Computed values

At the r2SCAN+rVV10 level, ordered Y$_3$GeTe$_{0.5}$Se$_{1.5}$ (#12) shows a minimum yttrium–germanium bond distance d$_{min}$ of 2.82 Å, a minimum yttrium–selenium bond distance d$_{min}$ of 2.85 Å and a minimum yttrium–tellurium bond distance d$_{min}$ of 3.04 Å.

At the r2SCAN+rVV10 level, Cs$_2$Li$_2$PuS$_4$ (#12) shows a minimum lithium–sulfur bond distance d$_{min}$ of 2.41 Å, a minimum plutonium–sulfur bond distance d$_{min}$ of 2.69 Å and a minimum cesium–sulfur bond distance d$_{min}$ of 3.52 Å.

At the r2SCAN+U level, Na6MnF8 (Fm-3m) shows a minimum manganese–fluorine bond distance d$_{min}$ of 2.11 Å and a minimum sodium–fluorine bond distance d$_{min}$ of 2.31 Å.

At the r2SCAN level, LaMg$_8$Al$_4$ (#139) shows a nearest-neighbour spacing d(Al–Al) of 2.86 Å, a minimum magnesium–aluminum bond distance d$_{min}$ of 2.87 Å, a nearest-neighbour spacing d(Mg–Mg) of 2.95 Å and a minimum lanthanum–magnesium bond distance d$_{min}$ of 3.47 Å.

According to r2SCAN, BaIrPdGa$_2$ (#129) has a minimum iridium–gallium bond distance d$_{min}$ of 2.57 Å, a minimum palladium–gallium bond distance d$_{min}$ of 2.58 Å and a minimum barium–palladium bond distance d$_{min}$ of 3.36 Å.

According to r2SCAN, LaZn$_3$Si$_2$ (#12) has a nearest-neighbour spacing d(Si–Si) of 2.37 Å, a minimum zinc–silicon bond distance d$_{min}$ of 2.48 Å and a minimum lanthanum–zinc bond distance d$_{min}$ of 3.13 Å.

At the r2SCAN level, Y$_2$Zn$_3$Ga (#25) shows a nearest-neighbour spacing d(Zn–Zn) of 2.51 Å, a minimum zinc–gallium bond distance d$_{min}$ of 2.55 Å and a minimum yttrium–zinc bond distance d$_{min}$ of 3.09 Å.

According to r2SCAN, La$_3$Al$_4$Si$_2$ (#12) has a minimum aluminum–silicon bond distance d$_{min}$ of 2.46 Å, a minimum lanthanum–aluminum bond distance d$_{min}$ of 3.29 Å and a minimum lanthanum–silicon bond distance d$_{min}$ of 3.31 Å.

According to r2SCAN, LaCo$_3$Cu$_2$ (#191) has a nearest-neighbour spacing d(Co–Co) of 2.50 Å, a minimum cobalt–copper bond distance d$_{min}$ of 2.52 Å and a minimum lanthanum–copper bond distance d$_{min}$ of 2.89 Å.

At the r2SCAN+rVV10 level, Cs$_2$AgCl$_7$ (#139) shows a nearest-neighbour spacing d(Cl–Cl) of 2.29 Å, a minimum silver–chlorine bond distance d$_{min}$ of 2.33 Å and a minimum cesium–chlorine bond distance d$_{min}$ of 3.75 Å.

At the r2SCAN level, Mg$_3$ZnBi (#11) shows a nearest-neighbour spacing d(Zn–Zn) of 2.54 Å, a minimum magnesium–zinc bond distance d$_{min}$ of 2.64 Å and a minimum magnesium–bismuth bond distance d$_{min}$ of 2.98 Å.

At the r2SCAN level, SrMg2AuSn (I4mm) shows a minimum gold–tin bond distance d$_{min}$ of 2.76 Å, a minimum magnesium–gold bond distance d$_{min}$ of 2.76 Å and a minimum strontium–tin bond distance d$_{min}$ of 3.50 Å.

According to r2SCAN, MgSc$_2$Ta$_3$N$_6$ (#12) has a minimum tantalum–nitrogen bond distance d$_{min}$ of 2.14 Å, a minimum magnesium–nitrogen bond distance d$_{min}$ of 2.15 Å and a minimum scandium–nitrogen bond distance d$_{min}$ of 2.19 Å.

According to r2SCAN+rVV10, FrTl2Cl3 (I4/mmm) has a minimum thallium–chlorine bond distance d$_{min}$ of 3.03 Å and a minimum francium–chlorine bond distance d$_{min}$ of 3.33 Å.

At the r2SCAN level, Ca$_2$AgAu$_4$Zn$_3$ (#115) shows a minimum gold–zinc bond distance d$_{min}$ of 2.50 Å, a minimum silver–gold bond distance d$_{min}$ of 2.74 Å and a minimum calcium–gold bond distance d$_{min}$ of 3.17 Å.

At the r2SCAN level, WMnNi$_2$ (#139) shows a nearest-neighbour spacing d(Ni–Ni) of 2.55 Å and a minimum tungsten–manganese bond distance d$_{min}$ of 2.55 Å.

According to r2SCAN, K$_2$In$_2$SnO$_6$ (#12) has a minimum tin–oxygen bond distance d$_{min}$ of 2.09 Å, a minimum indium–oxygen bond distance d$_{min}$ of 2.19 Å and a minimum potassium–oxygen bond distance d$_{min}$ of 2.74 Å.

At the r2SCAN+rVV10 level, SrSiAs$_2$ (#122) shows a minimum silicon–arsenic bond distance d$_{min}$ of 2.34 Å and a minimum strontium–arsenic bond distance d$_{min}$ of 3.13 Å.

At the r2SCAN+U level, Cs$_3$CaCu$_2$F$_9$ (#5) shows a minimum copper–fluorine bond distance d$_{min}$ of 1.87 Å, a minimum calcium–fluorine bond distance d$_{min}$ of 2.20 Å and a minimum cesium–fluorine bond distance d$_{min}$ of 2.93 Å.

According to r2SCAN+rVV10, Sr$_4$BiAsN (#63) has a minimum strontium–nitrogen bond distance d$_{min}$ of 2.50 Å, a minimum strontium–arsenic bond distance d$_{min}$ of 3.25 Å and a minimum strontium–bismuth bond distance d$_{min}$ of 3.30 Å.

At the r2SCAN+rVV10 level, Cs$_6$H$_4$S (#63) shows a minimum cesium–hydrogen bond distance d$_{min}$ of 3.01 Å and a minimum cesium–sulfur bond distance d$_{min}$ of 3.33 Å.

At the r2SCAN+rVV10 level, Tl$_2$TeSe$_2$ (#15) shows a nearest-neighbour spacing d(Se–Se) of 2.41 Å, a minimum tellurium–selenium bond distance d$_{min}$ of 2.83 Å and a minimum thallium–tellurium bond distance d$_{min}$ of 3.32 Å.

At the r2SCAN level, Sc3Ni2PdGa3 (P-62m) shows a minimum nickel–gallium bond distance d$_{min}$ of 2.55 Å, a minimum palladium–gallium bond distance d$_{min}$ of 2.59 Å and a minimum scandium–nickel bond distance d$_{min}$ of 2.72 Å.

According to r2SCAN+rVV10, Cs5TaO4Cl2 (Amm2) has a minimum tantalum–oxygen bond distance d$_{min}$ of 1.86 Å, a minimum cesium–oxygen bond distance d$_{min}$ of 2.93 Å and a minimum cesium–chlorine bond distance d$_{min}$ of 3.30 Å.

At the r2SCAN level, Tl$_2$MnAs$_2$S$_5$ (#64) shows a minimum arsenic–sulfur bond distance d$_{min}$ of 2.22 Å, a minimum manganese–sulfur bond distance d$_{min}$ of 2.56 Å and a minimum thallium–sulfur bond distance d$_{min}$ of 2.96 Å.

At the r2SCAN level, Mg$_2$PtAg (#47) shows a minimum magnesium–platinum bond distance d$_{min}$ of 2.72 Å and a minimum magnesium–silver bond distance d$_{min}$ of 2.88 Å.

At the r2SCAN level, Zr$_3$CBi (#65) shows a minimum zirconium–carbon bond distance d$_{min}$ of 2.31 Å and a minimum zirconium–bismuth bond distance d$_{min}$ of 3.08 Å.

According to r2SCAN, Ti$_{10}$CuSn$_6$ (#162) has a minimum titanium–copper bond distance d$_{min}$ of 2.55 Å, a minimum titanium–tin bond distance d$_{min}$ of 2.77 Å and a nearest-neighbour spacing d(Ti–Ti) of 2.77 Å.

According to r2SCAN+rVV10, C$_{12}$H$_{12}$ErNaO$_{12}$ (#20) has a minimum hydrogen–oxygen bond distance d$_{min}$ of 0.97 Å, a minimum hydrogen–carbon bond distance d$_{min}$ of 1.08 Å, a minimum carbon–oxygen bond distance d$_{min}$ of 1.25 Å, a nearest-neighbour spacing d(C–C) of 1.38 Å, a minimum erbium–oxygen bond distance d$_{min}$ of 2.25 Å and a minimum sodium–oxygen bond distance d$_{min}$ of 2.31 Å.

At the r2SCAN+rVV10 level, PaO2Cl (Cmcm) shows a minimum protactinium–oxygen bond distance d$_{min}$ of 2.08 Å and a minimum protactinium–chlorine bond distance d$_{min}$ of 2.83 Å.

At the r2SCAN+rVV10 level, Cs$_2$AgYBr$_6$ (#225) shows a minimum yttrium–bromine bond distance d$_{min}$ of 2.77 Å, a minimum silver–bromine bond distance d$_{min}$ of 2.81 Å and a minimum cesium–bromine bond distance d$_{min}$ of 3.94 Å.

According to r2SCAN+rVV10, Sr8P5Se (I-4) has a minimum strontium–phosphorus bond distance d$_{min}$ of 3.03 Å and a minimum strontium–selenium bond distance d$_{min}$ of 3.10 Å.